Formula & Symmetry & System & Functional & Result \\
\hline
AgIn(Se$_{0.25}$S$_{0.75}$)$_2$ & #122 & configurationally random alloy & r²SCAN+rVV10 & mean nearest neighbour distances (Ag–Se) 2.66 Å; mean nearest neighbour distances (Ag–S) 2.54 Å; mean nearest neighbour distances (In–Se) 2.58 Å; mean nearest neighbour distances (In–S) 2.48 Å \\
Ca$_{0.246}$Mg$_{0.754}$O & #225 & configurationally random alloy & r2SCAN & mean nearest neighbour distances (Ca–O) 2.28 Å; mean nearest neighbour distances (Mg–O) 2.16 Å \\
YGeSi (76.7% Si) & #63 & configurationally random alloy & r2SCAN & mean nearest neighbour distances (Ge–Ge) 2.65 Å; mean nearest neighbour distances (Ge–Si) 2.58 Å; mean nearest neighbour distances (Si–Si) 2.50 Å \\
PbSe$_{0.743}$Po$_{0.257}$ & #225 & configurationally random alloy & r²SCAN+rVV10 & mean nearest neighbour distances (Pb–Se) 3.10 Å; mean nearest neighbour distances (Pb–Po) 3.25 Å \\
Be$_{0.875}$Zn$_{0.125}$SiN$_2$ & #33 & configurationally random alloy & r2SCAN & mean nearest neighbour distances (Be–N) 1.78 Å; mean nearest neighbour distances (Zn–N) 1.96 Å \\
Sn$_{0.857}$Mo$_{0.143}$S$_2$ & #164 & configurationally random alloy & r²SCAN+rVV10 & mean nearest neighbour distances (Sn–S) 2.57 Å; mean nearest neighbour distances (Mo–S) 2.46 Å \\
(Zn$_{0.375}$Mg$_{0.625}$)$_2$PN$_3$ & #36 & configurationally random alloy & r2SCAN & mean nearest neighbour distances (Zn–N) 2.05 Å; mean nearest neighbour distances (Mg–N) 2.08 Å \\
Ga$_{0.933}$Ir$_{0.067}$As & #216 & configurationally random alloy & r2SCAN & mean nearest neighbour distances (Ga–As) 2.46 Å; mean nearest neighbour distances (Ir–As) 2.38 Å \\
Cu$_2$HgSiSe$_3$S & #31 & configurationally random alloy & r2SCAN & mean nearest neighbour distances (Cu–Se) 2.42 Å; mean nearest neighbour distances (Cu–S) 2.29 Å; mean nearest neighbour distances (Hg–Se) 2.68 Å; mean nearest neighbour distances (Hg–S) 2.64 Å; mean nearest neighbour distances (Si–Se) 2.30 Å; mean nearest neighbour distances (Si–S) 2.16 Å \\
ZnCdS (25.5% Zn) & #216 & configurationally random alloy & r2SCAN & mean nearest neighbour distances (Zn–S) 2.36 Å; mean nearest neighbour distances (Cd–S) 2.54 Å \\
(Sc$_{0.9}$In$_{0.1}$)$_2$Si$_2$O$_7$ & #12 & configurationally random alloy & r2SCAN & mean nearest neighbour distances (Sc–O) 2.13 Å; mean nearest neighbour distances (In–O) 2.17 Å \\
SrCuTe$_{0.233}$S$_{0.767}$F & #129 & configurationally random alloy & r2SCAN & mean nearest neighbour distances (Cu–Te) 2.68 Å; mean nearest neighbour distances (Cu–S) 2.45 Å \\